Computed values

With r2SCAN meta-GGA, we obtain for Sc3Pd2Cu in P-3m1 a unscreened plasma energy of free electrons of 5.31 eV, a least unscreened plasma energy over polarisations of 5.24 eV, a lowest plasmon of 11.64 eV, a plasmonic quality −ε1/ε2 at 633 nm of 0.84, a sunlight absorbed by an opaque piece of 38 % and a daylight through a 10 nm film of 61 %.

Calculations on Co(0001)/TaN(10−11) (ε-TaN structure) with r2SCAN+rVV10 (remark: this method failed its lab check) yield a work of separation of 3.55 J/m², a work of adhesion (at most twice the metal's surface energy) of 3.55 J/m² and a contact angle of 67 degrees.

With r2SCAN meta-GGA, we obtain for Be2N2Sr in No. 140 an energy above hull of 0.0 meV/atom, a cohesive energy of 5.02 eV/atom and a density of 3.75 g/cm³.

Calculations on I4/mmm MoSi2(001) on P63/mmc Mg(0001), fit 3 with r2SCAN+rVV10 yield a work of separation of 2.09 J/m², a shortest distance across of 2.57 Å and a contact potential of 0.778 eV.

With optB88-vdW, we obtain for MoN2F4 in P-1 a volume of 15.8 Å³ per atom.

With r2SCAN meta-GGA, we obtain for AlCuMg in No. 69 a width of hyperbolic range of 0.00 eV and a mean interband ε2 from 800 to 2500 nm of 53.

Calculations on Cd2F6Sr in No. 162 with vdW-DF3-opt2 yield a calculated smallest direct gap of 4.174 eV.

With G0W0 with spin-orbit coupling, we obtain for zinc-blende BeSe a calculated band gap of 4.12 eV. In experiments on BeSe (F-43m), the band gap is 4.2 eV.

With r2SCAN+rVV10, we obtain for the (10-1) surface of HgCdO2 in P21/c a surface energy of 0.67 J/m².

With r2SCAN+rVV10, we obtain for Cu3GeTe4 in No. 121 a magnetic moment of 0.00 μB per atom.

With r2SCAN meta-GGA, we obtain for Cu3O14P4 in No. 2 an electron density of states mass of 5.8 m_e, an effective density of conduction states at 300 K of 3.5e+20 per cm³, a distance to the next conduction band of its spin of 0.03 eV, a distance to the conduction bottom of the other spin of 0.03 eV, a hole mass of 6.7 m_e and a hole density of states mass of 7.4 m_e.

With r2SCAN meta-GGA, we obtain for LaTeF in P-6m2 (remark: signs depend on the cell's orientation) a second-harmonic coefficient (d22) of 57.1 pm/V.

With GGA-PBEsol, we obtain for CdSn5Te6 in No. 12 (+1% (001) biaxial strain) an energy relative to the unstrained cell of 1.087 meV/atom and a mean in-plane stress, positive in tension of 0.586 GPa.

With r2SCAN with HSE06 band edges, we obtain for interstitial H in half-Heusler ScPtSb in F-43m a transition level above valence band (+1/-1) of 0.23 eV and a transition level below conduction band (+1/-1) of 0.71 eV.

With r2SCAN meta-GGA, we obtain for CoO2Pd delafossite a shear modulus of 97 GPa and a Young's modulus of 255 GPa.

Calculations on amorphous C46N30Si24 at 2.791 g/cm³ with r2SCAN+rVV10 (remark: a learned potential made the glass) yield a Cahill-Pohl minimum thermal conductivity at 300 K of 1.7 W/(m K), a Cahill-Pohl minimum thermal conductivity at high temperature of 2.8 W/(m K), a longitudinal speed of sound of 10.8 km/s and a transverse speed of sound of 6.29 km/s.

With r2SCAN meta-GGA, we obtain for Au4Mg4Sr3 in No. 71 a width of hyperbolic range of 0.00 eV and a mean interband ε2 from 800 to 2500 nm of 50.

Calculations on ThOs4As12 in Im-3 with r2SCAN meta-GGA yield a highest phonon frequency of 314 cm-1, a mean phonon frequency of 186 cm-1, a Debye temperature of the mean phonon frequency of 357 K, a widest phonon gap of 0 cm-1, a zero point energy of 34.6 meV/atom and an isochoric specific heat at 298 K of 0.208 J/(g K).

With r2SCAN+rVV10, we obtain for RbUZrTe5 in Pmma a sizes of spin moments (with spin-orbit coupling, U) of 2.08 μB.

Calculations on Ba7Ta3O15 in P1 with HSE06 hybrid DFT yield a sizes of the largest moments within atomic spheres (O) of 0.51 μB.

With r2SCAN meta-GGA, we obtain for SrPdTeO6 in P312 (remark: signs depend on the cell's orientation) a Pockels coefficient (r22) of -1.22 pm/V and a Pockels coefficient (r41) of -0.09 pm/V.

Calculations on CdGeP2 in No. 8 with DFT-LDA yield a calculated band gap of 0.00 eV. When CdGeP2 (I-42d) is measured, the band gap is 1.8 eV.

With r2SCAN meta-GGA, we obtain for GaIr2Sn3Sr2 in No. 8 an absorption of a small sphere in water (400 to 700 nm) of 20 μm²/μm³ and an absorption of a small sphere in water (700 to 1350 nm) of 7.1 μm²/μm³.

With HSE06 hybrid DFT, we obtain for a neutral vacant oxygen site in O9Pr2W2 in No. 14 (at the O-rich extreme) a formation energy of 4.91 eV.